DFT results

| formula | space group | method | result |
|---|---|---|---|
| Ca4AsBr5 | C2/m | r²SCAN+rVV10 | Vzz at the As nucleus 1.12 ×10²¹ V/m²; asymmetry parameter of the electric field gradient at As 0.68; size of the As NMR quadrupolar coupling CQ 8.46 MHz; As NQR frequency ν_NQR (highest line) 4.55 MHz |
| Y4IrAl12 | Im-3m | r2SCAN | Vzz at the Y nucleus 4.02 ×10²¹ V/m²; asymmetry parameter of the electric field gradient at Y 0.00; Vzz at the Ir nucleus 0.00 ×10²¹ V/m² |
| NaAsF4 | P21/c | r²SCAN+rVV10 | Vzz at the Na nucleus 0.65 ×10²¹ V/m²; asymmetry parameter of the electric field gradient at Na 0.67; size of the Na NMR quadrupolar coupling CQ 1.63 MHz; Na NQR frequency ν_NQR (highest line) 0.873 MHz; Vzz at the As nucleus -22.7 ×10²¹ V/m²; asymmetry parameter of the electric field gradient at As 0.28 |
| Ru4Sc5La | P4/mmm | r2SCAN | Vzz at the La nucleus -18.9 ×10²¹ V/m²; asymmetry parameter of the electric field gradient at La 0.00; size of the La NMR quadrupolar coupling CQ 94.3 MHz; La NQR frequency ν_NQR (highest line) 20.2 MHz |